C10H14CuN2O6Se (P-1)
functional: r2SCAN+rVV10
energy above hull: 225 meV/atom
cohesive energy: 4.62 eV/atom
density: 2.11 g/cm³

RbH2PO3S (Cm)
functional: DFT (r2SCAN)
energy above hull: 0.0 meV/atom
cohesive energy: 4.17 eV/atom
density: 2.68 g/cm³

Na2SrHgF8 (P2/m)
functional: DFT (r2SCAN)
energy above hull: 51 meV/atom
cohesive energy: 3.41 eV/atom
density: 4.76 g/cm³
formation energy with spin-orbit coupling: -2.467 eV/atom

AgPt2Se4 (P2/m)
functional: DFT (r2SCAN)
energy above hull: 21 meV/atom
cohesive energy: 3.85 eV/atom
density: 8.64 g/cm³
formation energy with spin-orbit coupling: -0.362 eV/atom

C24H34O2S2 (P-1)
functional: r2SCAN+rVV10
energy above hull: 101 meV/atom
cohesive energy: 4.61 eV/atom
density: 1.29 g/cm³

Ac(CN2)Br (P2_1/m)
functional: DFT (r2SCAN)
energy above hull: 0.0 meV/atom
cohesive energy: 5.78 eV/atom
density: 6.25 g/cm³
formation energy with spin-orbit coupling: -1.368 eV/atom

MgCrF5 (P2_12_12_1)
functional: r2SCAN+U
energy above hull: 43 meV/atom
density: 3.58 g/cm³

strontium metaphosphate (P-1)
functional: DFT (r2SCAN)
energy above hull: 34 meV/atom
cohesive energy: 5.55 eV/atom
density: 3.13 g/cm³
measured: SrP2O6 (amorphous): density 3.2 g/cm³ (metaphosphate glass)

AgTaO(SeO3)2 (Cmcm)
functional: r2SCAN+rVV10
energy above hull: 0.0 meV/atom
cohesive energy: 4.85 eV/atom
density: 6.15 g/cm³
formation energy with spin-orbit coupling: -1.492 eV/atom

C15H21NO2 (P-1)
functional: r2SCAN+rVV10
energy above hull: 106 meV/atom
cohesive energy: 4.70 eV/atom
density: 1.32 g/cm³

Sr2YBiO6 (R-3)
functional: DFT (r2SCAN)
energy above hull: 16 meV/atom
cohesive energy: 5.36 eV/atom
density: 6.32 g/cm³
formation energy with spin-orbit coupling: -2.608 eV/atom

RbAlP2Se7 (C2)
functional: r2SCAN+rVV10
energy above hull: 2 meV/atom
cohesive energy: 3.33 eV/atom
density: 3.96 g/cm³

C2H5Cl (P2_1/c)
functional: r2SCAN+rVV10
energy above hull: 45 meV/atom
cohesive energy: 3.83 eV/atom
density: 1.34 g/cm³

Cs3MnS3 (Cmce)
functional: r2SCAN+rVV10
energy above hull: 23 meV/atom
cohesive energy: 3.43 eV/atom
density: 3.89 g/cm³

Li4SnRuO6 (C2)
functional: DFT (r2SCAN)
energy above hull: 20 meV/atom
cohesive energy: 4.61 eV/atom
density: 4.97 g/cm³
formation energy with spin-orbit coupling: -1.868 eV/atom

CaYCuS3 (Pnma)
functional: DFT (r2SCAN)
energy above hull: 20 meV/atom
cohesive energy: 5.04 eV/atom
density: 3.75 g/cm³